Calculated properties

r2SCAN+rVV10 gives NaZnSbSe3 [P21/m] a mean Bader basin volume (Na) of 10.2 Å³, a mean Bader basin volume (Zn) of 14.2 Å³, a mean Bader basin volume (Sb) of 23.9 Å³ and a mean Bader basin volume (Se) of 34.9 Å³.

PET-MAD-S 1.6 (machine-learned potential) gives AgHSZn [R-3m] a formation energy of -0.18 eV/atom.

WC gives TaGe2 [Pnma] a density of states within about 0.4 eV of the Fermi level of 0.468 states/eV per atom.

r2SCAN+U predicts that neodymium ferroborate [R32] (at 300 K) has a lattice thermal conductivity (a) of 3.6 W/(m K), a lattice thermal conductivity (b) of 3.6 W/(m K) and a lattice thermal conductivity (c) of 4.1 W/(m K).